{"compound": "cesium silver mercury chloride (Cs2AgHgCl5)", "space_group": "Cmc2_1", "method": "r2SCAN+rVV10", "silver electric field gradient (V_zz) [×10²¹ V/m²]": 8.81, "silver electric field gradient (EFG) asymmetry parameter": 0.80}
{"compound": "Ta-Rh-Ir-Pd compound TaRhIrPd", "space_group": "Pmmm", "method": "r²SCAN", "palladium electric field gradient (V_zz) [×10²¹ V/m²]": -3.21, "absolute value of the nuclear quadrupole coupling constant of palladium [MHz]": 51.3, "highest pure quadrupole resonance frequency of palladium [MHz]": 15.4}